Simulation summary

Crystal & Symmetry & Functional & Result \\
\hline
olivine-type CaGaO4Y & - & DFT (r2SCAN) & elastic constant (C11) 192 GPa; elastic constant (C12) 88.0 GPa; elastic constant (C13) 95.2 GPa; elastic constant (C22) 196 GPa; elastic constant (C23) 88.5 GPa; elastic constant (C33) 234 GPa \\
Ni2O24P6Ti3V & P1, No. 1 & r²SCAN+U & elastic constant (C11) 197 GPa; elastic constant (C12) 109 GPa; elastic constant (C13) 110 GPa; elastic constant (C22) 227 GPa; elastic constant (C23) 109 GPa; elastic constant (C33) 234 GPa \\
C6H10N2Na2O10S2Zn & P21/c, No. 14 & r²SCAN+rVV10 & elastic constant (C11) 74.5 GPa; elastic constant (C12) 24.1 GPa; elastic constant (C13) 17.8 GPa; elastic constant (C22) 34.3 GPa; elastic constant (C23) 20.0 GPa; elastic constant (C33) 41.8 GPa \\
Au2CuPt & P4mm, No. 99 & DFT (r2SCAN) & elastic constant (C11) 239 GPa; elastic constant (C12) 143 GPa; elastic constant (C13) 168 GPa; elastic constant (C33) 191 GPa; elastic constant (C44) 50.8 GPa; elastic constant (C66) 38.5 GPa \\
AgSTe & P1, No. 1 & r²SCAN+rVV10 & elastic constant (C44) 8.9 GPa; elastic constant (C55) 20.4 GPa; elastic constant (C66) 11.8 GPa; elastic constant (C14) 4.4 GPa; elastic constant (C15) 1.7 GPa; elastic constant (C16) 3.7 GPa \\
In2Mg2S4Se & P-3m1, No. 164 & r²SCAN+rVV10 & elastic constant (C11) 94.3 GPa; elastic constant (C12) 38.5 GPa; elastic constant (C13) 19.5 GPa; elastic constant (C33) 58.7 GPa; elastic constant (C44) 13.2 GPa; elastic constant (C14) 4.1 GPa \\
Al5As3S3 & Pmm2, No. 25 & DFT (r2SCAN) & elastic constant (C11) 124 GPa; elastic constant (C12) 12.5 GPa; elastic constant (C13) 35.1 GPa; elastic constant (C22) 112 GPa; elastic constant (C23) 33.0 GPa; elastic constant (C33) 75.8 GPa \\
AlS4Y6 & Cmcm, No. 63 & DFT (r2SCAN) & elastic constant (C11) 132 GPa; elastic constant (C12) 66.8 GPa; elastic constant (C13) 49.1 GPa; elastic constant (C22) 123 GPa; elastic constant (C23) 58.1 GPa; elastic constant (C33) 145 GPa \\
Au2CaGa2Zn2 & R-3m, No. 166 & DFT (r2SCAN) & elastic constant (C11) 151 GPa; elastic constant (C12) 77.7 GPa; elastic constant (C13) 51.7 GPa; elastic constant (C33) 72.0 GPa; elastic constant (C44) 8.0 GPa; elastic constant (C14) -2.9 GPa \\
NaO7P2Sc & P21/c, No. 14 & DFT (r2SCAN) & elastic constant (C44) 38.7 GPa; elastic constant (C55) 22.9 GPa; elastic constant (C66) 41.3 GPa; elastic constant (C15) 3.3 GPa; elastic constant (C25) -5.6 GPa; elastic constant (C35) 7.9 GPa \\
MgNb4VO12 & P1 & r²SCAN+U & elastic constant (C24) 10.9 GPa; elastic constant (C25) 5.8 GPa; elastic constant (C26) -6.6 GPa; elastic constant (C34) -7.3 GPa; elastic constant (C35) -10.5 GPa; elastic constant (C36) -0.8 GPa \\
CrO7P2Sr & P21/c, No. 14 & r²SCAN+U & elastic constant (C11) 111 GPa; elastic constant (C12) 47.7 GPa; elastic constant (C13) 47.6 GPa; elastic constant (C22) 158 GPa; elastic constant (C23) 30.3 GPa; elastic constant (C33) 111 GPa \\
CoIn2La & Cmcm, No. 63 & DFT (r2SCAN) & elastic constant (C11) 122 GPa; elastic constant (C12) 43.7 GPa; elastic constant (C13) 66.2 GPa; elastic constant (C22) 109 GPa; elastic constant (C23) 53.7 GPa; elastic constant (C33) 85.6 GPa \\
LaNi2In & Pmma & DFT (r2SCAN) & elastic constant (C11) 143 GPa; elastic constant (C12) 62.3 GPa; elastic constant (C13) 34.0 GPa; elastic constant (C22) 141 GPa; elastic constant (C23) 66.8 GPa; elastic constant (C33) 131 GPa \\
SrMgP2O7 & P21/c & DFT (r2SCAN) & elastic constant (C46) -9.7 GPa \\
N2Re & P21/c, No. 14 & DFT (r2SCAN) & elastic constant (C44) 263 GPa; elastic constant (C55) 300 GPa; elastic constant (C66) 277 GPa; elastic constant (C15) 42.9 GPa; elastic constant (C25) 25.8 GPa; elastic constant (C35) 22.1 GPa \\
PtAgBi2 & P-3m1 & r²SCAN+rVV10 & elastic constant (C11) 118 GPa; elastic constant (C12) 81.5 GPa; elastic constant (C13) 61.1 GPa; elastic constant (C33) 129 GPa; elastic constant (C44) 28.3 GPa; elastic constant (C14) 6.7 GPa \\
C2GaSnZr4 & P-6m2, No. 187 & DFT (r2SCAN) & elastic constant (C11) 268 GPa; elastic constant (C12) 74.1 GPa; elastic constant (C13) 76.4 GPa; elastic constant (C33) 249 GPa; elastic constant (C44) 94.6 GPa \\
AlN & F-43m, No. 216 & DFT (r2SCAN) & elastic constant (C11) 308 GPa; elastic constant (C12) 162 GPa; elastic constant (C44) 197 GPa \\
CuGa5Ir6 & Cmmm, No. 65 & DFT (r2SCAN) & elastic constant (C11) 392 GPa; elastic constant (C12) 170 GPa; elastic constant (C13) 195 GPa; elastic constant (C22) 388 GPa; elastic constant (C23) 190 GPa; elastic constant (C33) 363 GPa \\
P2PdSc6Se3 & C2/m, No. 12 & DFT (r2SCAN) & elastic constant (C46) -9.6 GPa \\
BOS & P1, No. 1 & r²SCAN+rVV10 & elastic constant (C24) -2.3 GPa; elastic constant (C25) 0.6 GPa; elastic constant (C26) 1.0 GPa; elastic constant (C34) -8.0 GPa; elastic constant (C35) 0.1 GPa; elastic constant (C36) 0.4 GPa \\
C15H9BF2O3 & P-1, No. 2 & r²SCAN+rVV10 & elastic constant (C44) 9.8 GPa; elastic constant (C55) 6.8 GPa; elastic constant (C66) 5.4 GPa; elastic constant (C14) -0.3 GPa; elastic constant (C15) 1.0 GPa; elastic constant (C16) -1.1 GPa \\
Ga3Ru2Sr & Cmcm, No. 63 & DFT (r2SCAN) & elastic constant (C11) 125 GPa; elastic constant (C12) 71.7 GPa; elastic constant (C13) 61.7 GPa; elastic constant (C22) 158 GPa; elastic constant (C23) 111 GPa; elastic constant (C33) 174 GPa \\